At the GGA-PBEsol level, Zr₂N in I4₁/amd, #141 shows a phonon resistivity ρph perpendicular to c at T = 300 K of 36.28 μΩ·cm, an e-ph resistivity at 300 K (I ∥ c) of 34.59 μΩ·cm, an electron-phonon interaction constant lambda of 0.332 and an electronic MFP λe (T = 300 K) of 6.539 nm.
At the r²SCAN level, Zr2AlIn in I4/mmm (on the lattice of Zr2ZnIn) shows a phonon resistivity ρph perpendicular to c at T = 300 K of 15.32 μΩ·cm, an e-ph resistivity at 300 K (I ∥ c) of 39.26 μΩ·cm, an electron-phonon interaction constant lambda of 0.406 and an electronic MFP λe (T = 300 K) of 6.909 nm.
At the r²SCAN level, CaLuNi₂As₂ in P3̄m1, #164 shows a phonon resistivity ρph perpendicular to c at T = 300 K of 11.79 μΩ·cm, an electron-phonon interaction constant lambda of 0.199 and an electronic MFP λe (T = 300 K) of 12.70 nm.
At the r²SCAN level, Sc₄O₂SbTe in P6̄m2, #187 shows a phonon resistivity ρph perpendicular to c at T = 300 K of 52.20 μΩ·cm and an electronic MFP λe (T = 300 K) of 3.581 nm.
At the r²SCAN level, BaSrZnAl in R3m, #160 shows a phonon resistivity ρph perpendicular to c at T = 300 K of 71.54 μΩ·cm, an e-ph resistivity at 300 K (I ∥ c) of 425.0 μΩ·cm, an electron-phonon interaction constant lambda of 0.542 and an electronic MFP λe (T = 300 K) of 2.733 nm.
According to r²SCAN, Cu₂GaZn₃ in P4̄m2, #115 has a phonon resistivity ρph perpendicular to c at T = 300 K of 6.506 μΩ·cm, an e-ph resistivity at 300 K (I ∥ c) of 7.083 μΩ·cm, an electron-phonon interaction constant lambda of 0.508 and an electronic MFP λe (T = 300 K) of 11.75 nm.
At the r²SCAN level, BaLuPd₂P₂ in P3̄m1, #164 (same cell size and shape as BaLaPd₂P₂) shows a phonon resistivity ρph perpendicular to c at T = 300 K of 17.82 μΩ·cm, an e-ph resistivity at 300 K (I ∥ c) of 2423 μΩ·cm, an electron-phonon interaction constant lambda of 0.334 and an electronic MFP λe (T = 300 K) of 10.67 nm.
At the GGA-PBEsol level, TiAg in P6̄m2, #187 (3/3 superlattice) shows a phonon resistivity ρph perpendicular to c at T = 300 K of 41.52 μΩ·cm, an e-ph resistivity at 300 K (I ∥ c) of 113.4 μΩ·cm, an electron-phonon interaction constant lambda of 0.480 and an electronic MFP λe (T = 300 K) of 3.971 nm.
At the GGA-PBEsol level, Co₃NiSi₄ in R3, #146 shows a phonon resistivity ρph perpendicular to c at T = 300 K of 23.13 μΩ·cm, an e-ph resistivity at 300 K (I ∥ c) of 37.96 μΩ·cm, an electron-phonon interaction constant lambda of 0.251 and an electronic MFP λe (T = 300 K) of 6.711 nm.
At the r²SCAN level, TiIr₂Au in P4/mmm, #123 shows a phonon resistivity ρph perpendicular to c at T = 300 K of 21.58 μΩ·cm, an e-ph resistivity at 300 K (I ∥ c) of 25.89 μΩ·cm, an electron-phonon interaction constant lambda of 0.365 and an electronic MFP λe (T = 300 K) of 5.480 nm.
At the GGA-PBEsol level, Ti₆InSb₂ in P6̄2m, #189 (remark: doubtful) shows a phonon resistivity ρph perpendicular to c at T = 300 K of 143.0 μΩ·cm, an e-ph resistivity at 300 K (I ∥ c) of 32.89 μΩ·cm, an electron-phonon interaction constant lambda of 0.218 and an electronic MFP λe (T = 300 K) of 4.901 nm.
At the r²SCAN level, Ca3Al4Cd2 in P-62m shows a phonon resistivity ρph perpendicular to c at T = 300 K of 39.12 μΩ·cm, an e-ph resistivity at 300 K (I ∥ c) of 18.92 μΩ·cm, an electron-phonon interaction constant lambda of 0.338 and an electronic MFP λe (T = 300 K) of 7.952 nm.
At the r²SCAN level, Ta₂GaC MAX phase in P6₃/mmc, #194 shows a phonon resistivity ρph perpendicular to c at T = 300 K of 14.90 μΩ·cm, an e-ph resistivity at 300 K (I ∥ c) of 52.87 μΩ·cm, an electron-phonon interaction constant lambda of 0.451 and an electronic MFP λe (T = 300 K) of 7.256 nm.
At the r²SCAN level, ordered NbZr₀.₅Ti₀.₅N₂ in P3m1, #156 (same cell size and shape as Hf₂ZrTiN₄) shows a phonon resistivity ρph perpendicular to c at T = 300 K of 79.06 μΩ·cm, an e-ph resistivity at 300 K (I ∥ c) of 46.03 μΩ·cm, an electron-phonon interaction constant lambda of 0.330 and an electronic MFP λe (T = 300 K) of 5.041 nm.